First-principles data

Fr2FeF6 in I4/mmm / r2SCAN+U / absolute local spin moment on Fe including SOC: 3.27 μ_B / net spin magnetisation including spin-orbit coupling: 4.00 μB per formula unit
largely disordered Tl on amorphous Al2O3 with 2 O/nm² between them / r2SCAN meta-GGA (remark: a learned potential made the glass) / electrode work function (WF) after interface cleavage: 4.001 eV / work of adhesion Wad for rigid separation: 1.527 J/m²